Formula  Space group  Case  Theory  Remark  Result
SrHfS3  P21/m  -  DFT-r2SCAN  -  mh* along c 0.65 m0; b-axis hole mass mh,b 0.99 m0; hole effective mass perpendicular to the bc plane 2.7 m0
RbLiPtF₆  P312  -  DFT-PBEsol  -  computed minimum direct band gap 2.812 eV
Sr₂Bi₃  Immm  -  r2SCAN+rVV10  -  CIE 1976 lightness 78; a* coordinate in CIELAB color space -3; CIE 1976 b* coordinate 1; C* value in CIELAB color space 3
CsZn₂(BO₃)Cl₂  R32  hole carriers  r2SCAN + SOC  -  S (600 K, doping 1e+18 cm⁻³) 728 uV/K; S (600 K, doping 1e+19 cm⁻³) 530 uV/K; S (600 K, doping 1e+20 cm⁻³) 331 uV/K; S (600 K, doping 1e+21 cm⁻³) 135 uV/K
KCa₇Si₃O₁₂F₃  P31c  -  DFT-r2SCAN  -  bulk modulus K 93 GPa
Sr₂Pd₃Sb  R-3m  -  DFT-r2SCAN  metallic, and in good metals electrons carry most of the heat  K/G 2.90; longitudinal wave speed cL 3.85 km/s; shear wave velocity 1.87 km/s; mean sound velocity vm 2.11 km/s; θ_Debye 224 K; minimum lattice thermal conductivity 0.54 W/(m·K)
KScSeTe  R3m  -  MACE-MPA-0 (machine-learned potential)  -  lowest zone-center optical phonon frequency (negative if imaginary) 91.06 cm-1
AuInSb  P3m1  -  PET-OMAD-S (machine-learned potential)  without LO-TO splitting  ω_max(Γ) 125 cm-1
SnSb₄Se₇  P-3m1  -  r2SCAN+rVV10  -  computed minimum direct band gap 0.18 eV; computed band gap including spin-orbit coupling 0.09 eV
TiRhAs  Pnma  -  DFT-PBEsol  -  shear modulus G 87 GPa; E 228 GPa
Ba₂Pd₃PtTl₂In₂  Pm  (100) surface  RPBE  on the PdIn side of (100), C next to Pt, O to Ba  Ea(CO₂(g) dissociative adsorption, RPBE) 0.050 eV; CO₂ dissociation TS energy (RPBE) 0.05 eV
Fe₅AlSi₄  P4/mmm  -  DFT-r2SCAN  -  Vzz(Al) 0.84 ×10²¹ V/m²; (Vxx − Vyy)/Vzz at the Al site 0.00; magnitude of e²qQ/h at the Al site 2.98 MHz; highest Al NQR frequency 0.893 MHz
K4CdV5O15Cl  P4  -  DFT-r2SCAN  -  effective mass of electrons 11.00 m0
LaAg₂Zn₄  I4/mmm  -  DFT-r2SCAN  metallic, and in good metals electrons carry most of the heat  electronic thermal conductivity κe at 300 K estimated using the Wiedemann-Franz law 35 W/(m·K); K/G 2.75; longitudinal wave speed cL 3.94 km/s; shear wave velocity 1.95 km/s; mean sound velocity vm 2.19 km/s; θ_Debye 248 K; minimum lattice thermal conductivity 0.63 W/(m·K)
KBi(NO₃)Cl₃  P2₁/c  -  DFT-r2SCAN  -  Vzz(K) -0.67 ×10²¹ V/m²; (Vxx − Vyy)/Vzz at the K site 0.63; magnitude of e²qQ/h at the K site 0.972 MHz; highest K NQR frequency 0.517 MHz; Vzz(Bi) -20.3 ×10²¹ V/m²; (Vxx − Vyy)/Vzz at the Bi site 0.49
Ti₃Ru₂Ir₃Si₂O₂₀  Cmmm  -  r2SCAN+U  -  E_f -2.1 eV/atom